rMS-RPBEl gives NbV$_2$ [Fd$\bar{3}$m] a cell volume of 362.8 Å³ and a number of formula units Z of 8.

PBEsol predicts that InAl$_2$Sb$_2$As [Imm2] has a cell volume (Z = 2) of 345.4 Å³ and a volume per atom of 28.78 Å³.

r2SCAN+rVV10 gives rock-salt LiH a cell volume (Z = 4) of 63.92 Å³.

r2SCAN+rVV10 predicts that C$_6$H$_{10}$N$_4$O$_6$ [C2/c] has a cell volume (Z = 4) of 966.2 Å³.

HSE06 predicts that Ir3PtSn8 [Pm-3m] has a cell volume of 257.6 Å³, a number of formula units Z of 1 and a volume per atom of 21.47 Å³.

OFR2 gives W$_3$Sn [Pm$\bar{3}$n] a cell volume of 132.3 Å³, a number of formula units Z of 2 and a volume per atom of 16.54 Å³.

r2SCAN gives SiGeO$_4$ [C222$_1$] a cell volume of 344.9 Å³ and a number of formula units Z of 4.

r2SCAN predicts that Mg2ScCrO6 [C2/m] has a cell volume (20 atoms) of 206.4 Å³.

r2SCAN predicts that chalcopyrite AgAlTe$_2$ has a cell volume (Z = 4) of 491.5 Å³.

r2SCAN+rVV10 gives ScInSe$_2$ [R3m] a cell volume (hexagonal axes) of 300.7 Å³ and a number of atoms in the cell of 12.

optB88-vdW gives pyrite-type OsTe$_2$ a cell volume (12 atoms) of 274.2 Å³ and a volume per atom of 22.85 Å³.

r2SCAN gives LiPd$_3$ [Pm$\bar{3}$m] a cell volume of 56.92 Å³, a number of formula units Z of 1 and a volume per atom of 14.23 Å³.

r2SCAN gives Ti$_5$PbC$_4$ [P6$_3$/mmc] a cell volume (20 atoms) of 244.8 Å³.

MACE-MPA-0 (machine-learned potential) gives TiSiO$_4$ [Cmmm] a cell volume (12 atoms) of 111.1 Å³.

PBEsol gives CsLiPdF$_6$ [P312] a cell volume of 157.2 Å³, a number of atoms in the cell of 9 and a volume per atom of 17.47 Å³.

r2SCAN gives α-MgPd$_3$ [I4/mmm] a cell volume of 242.9 Å³ and a number of atoms in the cell of 16.

PBE gives CoGe$_3$ [P4$_2$/mnm] a cell volume (Z = 4) of 277.9 Å³.

PBE+D3 gives Zn2SSe [P-4m2] a cell volume (4 atoms) of 84.05 Å³ and a volume per atom of 21.01 Å³.

HSE03 gives CrPtPd$_6$ [P4/mmm] a cell volume of 119.7 Å³ and a number of atoms in the cell of 8.

r2SCAN gives CaB$_8$O$_6$ [P$\bar{3}$] a cell volume (15 atoms) of 167.2 Å³ and a volume per atom of 11.15 Å³.

HISS predicts that GdPdGa [P$\bar{6}$2m] has a cell volume of 180.9 Å³ and a number of atoms in the cell of 9.

r2SCAN gives Cu$_2$CdGeTeS$_3$ [Cm] a cell volume (16 atoms) of 348.3 Å³.

GFN1-xTB (tight binding) gives SnW$_4$S$_3$Se$_7$ [P3m1] a cell volume of 265.3 Å³, a number of formula units Z of 1 and a volume per atom of 17.69 Å³.

PBEsol gives CdHg2Se3 [P3m1] a cell volume (6 atoms) of 171.6 Å³.